formula & symmetry & method & magnetic moment per atom [Bohr magnetons per atom] \\
\hline
BeNiSi & F-43m & PBE & 0.00 \\
ZnMn2O3 & Imm2 & r2SCAN+U & 0.00 \\
BeWB & P4/nmm & PBE & 0.00 \\
Ti3As & Pm-3n & r²SCAN & 0.59 \\
LuRbF4 & P2_1/m & r²SCAN & 0.00 \\
Ca3B2N4 & C2/m & r²SCAN & 0.00 \\
KCu2S2 & I4/mmm & PBEsol & 0.00 \\
Fe3Zn2Ag5O10 & C2/m & PBE+U & 0.20 \\
UIn2O6 & P-31m & r²SCAN & 0.00 \\
LiZnN (lithium zinc nitride) & F-43m & rev-vdW-DF2 & 0.00 \\
Sr14C38P7 & P-3 & r2SCAN+rVV10 & 0.00 \\
Pb5Sr3TeBr14 & Cm & HSE06+D3 & 0.00 \\
Pt2SeBr2 & I-4m2 & r²SCAN & 0.00 \\
NbBa3Sb2NTe & Pnma & r²SCAN & 0.00 \\
AgI2O5F & Pc & r²SCAN & 0.00 \\
MnCs2O3 & Imma & r2SCAN+U & 0.00 \\
AuCuI4 & C2/c & HSE06 & 0.00 \\
PbPdCa & P-62m & PBE & 0.00 \\
HfZrO4 (HZO) & P-4m2 & PBEsol & 0.00 \\
Mn2Ti3 & I4/mmm & r²SCAN & 0.07 \\
USb2O6 & Cmc21 & r2SCAN+rVV10 & 0.00 \\
LiScC2O6 & R-3 & HSE06 & 0.00 \\
BeNaN & Cmce & r²SCAN & 0.00 \\
Ga2MgGeN4 & I-42m & r²SCAN & 0.00 \\